Li6MnFe(CO3)2(PO4)2 [Pm, No. 6] / r2SCAN+U / heat of formation -2.25 eV per atom
BaAs3 [P2_1/c, No. 14] / GGA-PBEsol / heat of formation -0.60 eV per atom
Ti4RhCu [P4/mmm, No. 123] / r²SCAN / heat of formation -0.38 eV per atom
Ca2CrF8 [P-1, No. 2] / r2SCAN+U / heat of formation -3.54 eV per atom